Simulation summary

At the ensemble Monte Carlo (on r2SCAN's valleys corrected by HSE06) level, Ag1 Al1 Se4 Zn2 (space group I-42m, no. 121) shows a percentage fall in electron velocity from its maximum on doubling the field of 28 %, an electron vd,max of 1.87 10⁷ cm/s, an electric field to reach 90% of the maximum electron drift velocity of 27 kV/cm, a Monte Carlo electron mobility along the field of 760 cm2/V·s, an electric field at peak electron drift velocity of 35 kV/cm and an average electron energy at 100 kV/cm of 0.997 eV.
According to ensemble Monte Carlo (on r2SCAN's valleys corrected by HSE06), Cu2MgSiTe4 (space group I-42m) has a percentage fall in electron velocity from its maximum on doubling the field of 15 %, an electron vd,max of 0.62 10⁷ cm/s, an electric field to reach 90% of the maximum electron drift velocity of 23 kV/cm, a Monte Carlo electron mobility along the field of 400 cm2/V·s, an average electron energy at 100 kV/cm of 0.196 eV and an average electron velocity over the first 50 nm at 100 kV/cm of 0.64 10⁷ cm/s.
According to ensemble Monte Carlo (on r2SCAN's valleys corrected by HSE06), Ba1 Ga2 S6 Si1 (space group P1, no. 1) has a percentage fall in electron velocity from its maximum on doubling the field of 21 %, an electron vd,max of 1.06 10⁷ cm/s, an electric field to reach 90% of the maximum electron drift velocity of 140 kV/cm, a Monte Carlo electron mobility along the field of 87 cm2/V·s, an electric field at peak electron drift velocity of 200 kV/cm and an average electron energy at 100 kV/cm of 0.067 eV.